Computed values

compound	space group	theory	remark	total spin moment [μB/formula unit]
NbFeCo3Cu3	P-4m2, tetragonal	GGA-PBEsol	another spin order may be lower	4.52
Bi2CoSbO8	Cmmm, orthorhombic	r2SCAN+U	-	0.00
SrCaPb	Pnma, orthorhombic	r²SCAN	-	0.00
Li2ZnGeSe2S2	Pc	r2SCAN+rVV10	-	0.00
MgNiBN	P4/nmm, tetragonal	GGA-PBE	-	0.00
Fe3N2	Pnma, orthorhombic	GGA-PBEsol	-	4.93
CsAu2Bi2	I4/mmm	r2SCAN+rVV10	-	0.00
CuZrF6	I4/mmm, tetragonal	GGA-PBE	-	0.00
CoAg2Ni6Cu6	Fmm2, orthorhombic	GGA-PBEsol	another spin order may be lower	4.49
Ni3ZnNb2O9	P3c1	PBE+U	-	0.00
Mn2ZrNbO8	Cmmm, orthorhombic	r2SCAN+U	-	0.00
MnRu4Pb3	I4/mmm	r²SCAN	-	0.00
MnS	P63/mmc, hexagonal	GGA-PBEsol	not the ground state	2.01
CoMnCTe	Pmn21, orthorhombic	GGA-PBEsol	another spin order may be lower	2.24
ZrTa3N6	P21/m, monoclinic	r²SCAN	-	0.00
CuPt3O6	Cmmm, orthorhombic	r²SCAN	the magnetic order is undecided	0.87